First-principles data

r2SCAN+rVV10 gives rhombohedral SnMgTe₂ (#166) a Vzz at the Te nucleus of 3.54 ×10²¹ V/m² and an asymmetry parameter of the electric field gradient at Te of 0.00.

r2SCAN+rVV10 gives the Al₂SiO₅(001)/W(110) interface (remark: this method failed a lab check: a work of adhesion's change between two substrates) a W_sep of 1.37 J/m², a W_adh (upper limit 2 × metal surface energy) of 1.37 J/m² and a contact angle (CA) of 131 deg.